Within r2SCAN, tetragonal Cs$_2$Pt(CN)$_4$ in I4/mcm is found to have a net magnetic moment μ of 0.00 μB/atom.

cubic Hf$_6$TiN$_8$ in Fm-3m was studied in r2SCAN, where its net magnetic moment μ equals 0.00 μB/atom.

Within r2SCAN, tetragonal CrCoPt$_2$ in P4/mmm (+1.5% (001) biaxial strain) is found to have a net magnetic moment μ of 1.33 μB/atom.

Within r2SCAN, PbTm2S4 in Pnma (remark: 4f moments left out) is found to have a net magnetic moment μ of 0.00 μB/atom.

In the lab, unstrained MnB2 (AlB2 type, P6/mmm) shows a saturation moment per atom of 0.0833 μB (bulk magnetic measurements). hexagonal MnB$_2$ in P6/mmm (uniaxially strained by +2.4% along [0001], zero transverse strain) was studied in HSE06, where its net magnetic moment μ equals 0.00 μB/atom.

Within r2SCAN, tetragonal CuInSiTe$_4$ in I-4 is found to have a net magnetic moment μ of 0.00 μB/atom.

Within r2SCAN+rVV10, Ca3(BO3)As in P63/mmc is found to have a net magnetic moment μ of 0.00 μB/atom.

tetragonal V$_3$Cr$_2$Ru in P4/mmm was studied in r2SCAN, where its net magnetic moment μ equals 0.10 μB/atom.

Within r2SCAN+rVV10, cubic TiMo in Pm-3m is found to have a net magnetic moment μ of 0.00 μB/atom.

Within r2SCAN, monoclinic InZr$_2$SiN$_5$ in P2$_1$/c is found to have a net magnetic moment μ of 0.00 μB/atom.

orthorhombic Na$_4$PbBi$_3$ in Pmma was studied in r2SCAN+rVV10, where its net magnetic moment μ equals 0.00 μB/atom.

A sheet of Cu2MoBr6 in R-3 (1 layer) was studied in r2SCAN+D3(BJ), where its net magnetic moment μ equals 0.22 μB/atom.

tetragonal UCuPO in P4/nmm was studied in r2SCAN, where its net magnetic moment μ equals 0.00 μB/atom.

Within r2SCAN+rVV10, tetragonal Fe$_2$Co$_3$Pt in P4mm is found to have a net magnetic moment μ of 2.01 μB/atom.

Ti4SnBi in C2/m was studied in r2SCAN, where its net magnetic moment μ equals 0.22 μB/atom.

triclinic Ba$_2$Cu$_7$(AsO$_4$)$_6$ in P-1 was studied in r2SCAN, where its net magnetic moment μ equals 0.03 μB/atom.

rhombohedral Sc$_3$MgCo$_8$ in R3m was studied in r2SCAN, where its net magnetic moment μ equals 0.83 μB/atom.

Within r2SCAN, tetragonal PtRuO$_4$ in I4$_1$md is found to have a net magnetic moment μ of 0.00 μB/atom.

Within r2SCAN+rVV10, Sc2Sn2O5 in P-1 is found to have a net magnetic moment μ of 0.00 μB/atom.

orthorhombic Hf$_4$CN$_3$ in Cmmm was studied in r2SCAN, where its net magnetic moment μ equals 0.00 μB/atom.

Within r2SCAN+rVV10, orthorhombic Rb$_2$NbI$_2$Cl$_4$ in Fmmm is found to have a net magnetic moment μ of 0.00 μB/atom.

FeSi-type CrSi was studied in vdW-DF-cx, where its net magnetic moment μ equals 0.00 μB/atom.

Within r2SCAN, orthorhombic NaLiS in Pnma is found to have a net magnetic moment μ of 0.00 μB/atom.

tetragonal Li$_3$UN$_3$ in I4mm was studied in r2SCAN, where its net magnetic moment μ equals 0.00 μB/atom.